Task: estimate the r²SCAN+D3(BJ) result for VTe₄ (C2/c, #15).
Answer: cell volume V (Z = 8) 1254 Å³

Q: What does DFT-r2SCAN give for Ag2GeS3 (Cmc21)?
A: The volume of the unit cell is 536.6 Å³ and the number of atoms in the cell is 24.

Q: What does MACE-MPA-0 (machine-learned potential) give for CuHf (Pm3̄m, #221)?
A: The conventional cell volume (Z = 1) is 33.72 Å³ and the volume per atom is 16.86 Å³.

Q: What does DFT (LDA) give for Zn2GaAl3O8 (Cm)?
A: The cell volume is 274.7 Å³ and the number of atoms in the cell is 28.

Q: What does r²SCAN+rVV10 give for Rb₂NaAsCl₆ (I4/m, #87)?
A: The unit-cell volume is 543.2 Å³ and the number of formula units Z is 2.

Task: estimate the r²SCAN+rVV10 result for Cs₂Ag₃I₇ (Pm, #6).
Answer: unit-cell volume (Z = 1) 486.1 Å³

Task: estimate the rigid-ion Morse (force field) result for Ba₆ZrO₈ (Fm3̄m, #225).
Answer: cell volume V 1265 Å³ and number of atoms in the cell 60

Task: estimate the DFT-r2SCAN result for bcc Fe.
Answer: unit cell volume (2 atoms) 23.42 Å³ and volume per atom 11.71 Å³

Task: estimate the DFT-r2SCAN result for ordered Ba₀.₅Sr₀.₂₅Ca₀.₂₅ (Fm3̄m, #225).
Answer: conventional cell volume 920.5 Å³ and number of atoms in the cell 16

Task: estimate the DFT-r2SCAN result for K₂Zn₃O₄ (C2/c, #15).
Answer: volume of the unit cell 522.0 Å³ and number of atoms in the cell 36

Q: What does DFT-PBEsol give for zinc-blende GaN (F-43m)?
A: The unit cell volume is 91.11 Å³ and the number of formula units Z is 4.

Q: What does rev-vdW-DF2 give for Pt5SSe6Te3 (P3m1)?
A: The unit cell volume is 322.6 Å³ and the number of formula units Z is 1.

Q: What does DFT-r2SCAN give for TlTaS₃ (Pna2₁, #33)?
A: The unit cell volume (20 atoms) is 583.4 Å³.

Task: estimate the DFT-PBEsol result for ScPtPd2 (P4/mmm).
Answer: unit cell volume 61.39 Å³, number of formula units Z 1 and volume per atom 15.35 Å³

Q: What does DFT-PBEsol give for Ca₂Ta₂O₇ (Fd3̄m, #227)?
A: The cell volume V is 1133 Å³, the number of formula units Z is 8 and the volume per atom is 12.87 Å³.

Q: What does DFT-PBEsol give for GaSb?
A: The volume of the conventional unit cell (Z = 4) is 228.3 Å³ and the volume per atom is 28.53 Å³.

Task: estimate the DFT-r2SCAN result for Mn₂FeRuGe₂ (P4̄m2, #115).
Answer: unit-cell volume 89.64 Å³ and number of formula units Z 1

Q: What does DFT-r2SCAN give for HfTi₃CN₃ (Amm2, #38)?
A: The unit cell volume (16 atoms) is 163.7 Å³.

Task: estimate the DFT-r2SCAN result for zircon-type LaVO₄.
Answer: unit-cell volume (Z = 4) 364.6 Å³

Task: estimate the DFT-r2SCAN result for Cs₃BSe₃O₁₂ (P2₁/c, #14).
Answer: conventional cell volume (76 atoms) 1436 Å³ and volume per atom 18.89 Å³

Task: estimate the DFT-r2SCAN result for LuAlO₃ (Pm3̄m, #221).
Answer: unit cell volume (Z = 1) 48.82 Å³ and volume per atom 9.763 Å³

Q: What does DFT-r2SCAN give for Mn₄Co₅Al (P4/mmm, #123)?
A: The unit cell volume is 115.3 Å³ and the number of formula units Z is 1.

Q: What does r²SCAN+rVV10 give for PbPo₂ (I4/mcm, #140)?
A: The unit cell volume (Z = 4) is 425.9 Å³.

Task: estimate the DFT-r2SCAN result for MoNiP₂ (P6₃/mmc, #194).
Answer: conventional cell volume (Z = 2) 107.0 Å³